formula, symmetry, case, theory, remark, result
rutile germanium(IV) oxide, -, "Fᵢ diffusion, 1+ charge state", HSE06, this method missed its lab check, migration energy Em parallel to [1 1̄ 0] 1.92 eV
tetragonal Fe6 Ni1 Pd1 Pt2, No. 99, "substitutional ruthenium on the iron site (RuFe) (site 1 of 6), 4.17% Ru substitution", PBEsol, -, density of states within about 0.4 eV of the Fermi energy 0.968 states/eV per atom; spin polarisation in the vicinity of the Fermi level -34.63 %; total spin magnetic moment of the cell 68.41 μB; maximum local spin moment 2.983 μB
tetragonal Ge4 La5 Sc4, No. 87, -, r²SCAN, -, net magnetic moment μ 0.45 μB per atom
orthorhombic Ba2 F5 O8 Si2 Y3, No. 32, -, r²SCAN, -, mean Ba on-site force constant 102 N/m; mean Y on-site force constant 251 N/m; mean Si on-site force constant 744 N/m; mean O on-site force constant 276 N/m; mean F on-site force constant 85 N/m